Q: What does PBE+D3(BJ) give for Ga4TeSe2S (P3m1)?
A: The volume of the unit cell is 200.5 Å³ and the number of atoms in the cell is 8.

Q: What does DFT-r2SCAN give for LaLuRh5B4 (Fmm2)?
A: The volume of the conventional unit cell (44 atoms) is 605.4 Å³.